Calculated properties

At the self-consistent phonons (a learned potential corrected by r2SCAN, on DFT's structure as the potential relaxed it when warm) level, BeGeAs2 [I-42d] (temperature: 300) shows a lowest static frequency in the superlattice at 300 K by SCPH in a potential corrected to r2SCAN of 52 cm⁻¹, a static frequency of the softest mode that doubles the cell at 300 K by SCPH in a potential corrected to r2SCAN of 76 cm⁻¹, a static frequency of the lowest optical mode at Γ at 300 K by SCPH in a potential corrected to r2SCAN of 104 cm⁻¹, a static frequency of the lowest optical mode at Γ, if it's polar, at 300 K by SCPH in a potential corrected to r2SCAN of 104 cm⁻¹, an anharmonicity σ at 300 K by SCPH in a potential corrected to r2SCAN of 0.18 and a volume at 300 K by SCPH in a potential corrected to r2SCAN of 19.94 Å³ per atom.